DFT results

FeNiAl2 (Fm-3m), V_{Fe}[0], under iron-rich conditions | r2SCAN | energy of formation: 0.00 eV
Pd9PtAl2 (P4/mmm) | r2SCAN | Drude plasma frequency: 3.80 eV | Fermi velocity vF (rms): 3.24 ×10⁵ m/s | ρ0 × λ: 13.0 ×10⁻¹⁶ Ω m² | lowest plasma frequency ωp: 3.39 eV | plasma frequency along the direction where it is highest: 3.98 eV | electrical resistivity times electron mean free path (ρ·λ) for transport along the best axis: 11.7 ×10⁻¹⁶ Ω m²
Bi4SnS7 (P21/m) | r2SCAN+rVV10 shifted to the HSE06 gap | RI at 589 nm (25° from the c axis): 3.85 | refractive index along the b axis at 589 nm: 4.38 | n (λ = 589 nm, E at 11° to a): 4.45
YRu4Sn6 (I-42m), In_{Sn} (site 1 of 2), sublattice concentration 1/18 | r2SCAN | density of electronic states g(E) within roughly 0.4 eV on either side of the Fermi level: 0.632 states/eV per atom
Mn2Ni5Si (Pbam) | r2SCAN | magnetic moment: 1.26 μB per atom
Ba3Pt2Sb3 (Cmcm) | r2SCAN+rVV10 | average Bader volume of Ba: 28.1 Å³ | average Bader volume of Pt: 30.1 Å³ | average Bader volume of Sb: 35.0 Å³
PrPa2O6 (P-3m1) | r2SCAN | heat of formation: -3.90 eV per atom
BaMo3As3 (P6_3/m) | r2SCAN | real part of the dielectric function at 633 nm: 18 | imaginary part of the dielectric function at 633 nm: 12
tetragonal Nb5Ge3 | HSEsol | V/N: 16.3 A^3/atom
lithium tantalate (Pnma), under 3 GPa | DD-r2SCANH | theoretical minimum direct energy gap: 5.083 eV [experimental value: LiTaO3 (R3c) at ambient pressure: smallest direct gap = 4.9 eV (298 K)]
HfCu4Si2 (P4_2/mnm) | r2SCAN | modulus of elasticity in shear: 70.9 GPa | E-modulus: 186 GPa | lateral contraction ratio ν: 0.31 | theoretical density: 8.74 g cm⁻³ | bulk modulus (K): 162 GPa | universal anisotropy index A^U: 0.35
RbAu(SO4)2 (P-1) | r2SCAN | modulus of elasticity in shear: 11.9 GPa | E-modulus: 30.5 GPa | lateral contraction ratio ν: 0.28 | theoretical density: 4.43 g cm⁻³ | bulk modulus (K): 20.6 GPa | universal anisotropy index A^U: 1.7
TlMgSbI6 (P312) | r2SCAN+rVV10 | heat of formation: -0.70 eV per atom
NbN2F5 (Imm2) | r2SCAN+rVV10 | shortest N–N distance: 1.09 angstrom | dNN(Nb–F): 1.86 angstrom
ScNb2Pt9 (P4/mmm) | r2SCAN | Drude plasma frequency: 2.55 eV | Fermi velocity vF (rms): 2.46 ×10⁵ m/s | ρ0 × λ: 20.9 ×10⁻¹⁶ Ω m² | lowest plasma frequency ωp: 1.60 eV | plasma frequency along the direction where it is highest: 2.92 eV | electrical resistivity times electron mean free path (ρ·λ) for transport along the best axis: 15.9 ×10⁻¹⁶ Ω m²
ordered W0.75Mo0.25 (P4/mmm) | r2SCAN | modulus of elasticity in shear: 150 GPa | E-modulus: 388 GPa | lateral contraction ratio ν: 0.29 | theoretical density: 17 g cm⁻³ | bulk modulus (K): 309 GPa | universal anisotropy index A^U: 0.05